Calculated properties

formula  space group  functional  n(Mn 3d) per atom summed over filled states  band center ε_3d − E_VBM of occupied Mn states [eV]  n(Sc 3d) per atom summed over filled states  band center ε_3d − E_VBM of occupied Sc states [eV]  n(Np 6d) per atom summed over filled states  band center ε_6d − E_VBM of occupied Np states [eV]
MnSc2NpO8  Cmmm  r2SCAN+U  4.7  -4.01  1.1  -2.81  1.6  -4.00